DFT results

crystal; space group; system; functional; remark; maximum zone-center phonon frequency (no LO-TO splitting) [cm^-1]
Na4PuO4(OH)3·2H2O; P-1; -; DFT (r2SCAN); without LO-TO splitting; 3746
Au2SbSn; R-3m; -0.75% biaxial strain in the (11-20) plane; PET-OMat-S (machine-learned potential); without LO-TO splitting; 126